First-principles data

compound; symmetry; method; result
Y8Ge5Se; No. 82; r2SCAN meta-GGA; "log moment slope with log volume 0.43; hydrostatic bulk modulus 70.6 GPa"
MgMn4O4F6; No. 1; r2SCAN + spin-orbit coupling; "magnetic anisotropy constant 1.25 MJ/m³; magnetic anisotropy energy 0.34 meV per magnetic atom"